Calculated properties

| Compound | Space group | Functional | Result |
|---|---|---|---|
| Mo<sub>2</sub>OsB<sub>2</sub> | No. 58 | r²SCAN | imaginary dielectric function ε<sub>2</sub> (interband only) at 0.5 eV 102; imaginary dielectric function ε<sub>2</sub> (interband only) at 0.75 eV 82; imaginary dielectric function ε<sub>2</sub> (interband only) at 1 eV 59; imaginary dielectric function ε<sub>2</sub> (interband only) at 1.25 eV 46; imaginary dielectric function ε<sub>2</sub> (interband only) at 1.5 eV 36; imaginary dielectric function ε<sub>2</sub> (interband only) at 2 eV 29 |
| Mg5Ag3 | I4/mmm | r²SCAN | imaginary dielectric function ε<sub>2</sub> (interband only) at 3 eV 6.1; imaginary dielectric function ε<sub>2</sub> (interband only) at 5 eV 1.4 |
| MoCrSi<sub>4</sub> | No. 123 | r²SCAN | imaginary dielectric function ε<sub>2</sub> (interband only) at 0.5 eV 2.9; imaginary dielectric function ε<sub>2</sub> (interband only) at 0.75 eV 5.0; imaginary dielectric function ε<sub>2</sub> (interband only) at 1 eV 7.6; imaginary dielectric function ε<sub>2</sub> (interband only) at 1.25 eV 7.3; imaginary dielectric function ε<sub>2</sub> (interband only) at 1.5 eV 8.1; imaginary dielectric function ε<sub>2</sub> (interband only) at 2 eV 8.9 |
| ScAg3Zn8 | P3m1 | r²SCAN | imaginary dielectric function ε<sub>2</sub> (interband only) at 3 eV 17; imaginary dielectric function ε<sub>2</sub> (interband only) at 5 eV 4.9 |